Computed values

According to SevenNet-0+D3(BJ) (machine-learned potential), LaSnN₂I (P2₁/m) (at 2 GPa) (remark: doubtful: it relaxed to a cell whose proportions differ from the given one's by over 8%; without LO-TO splitting) has a highest Γ-point phonon frequency of 587 1/cm.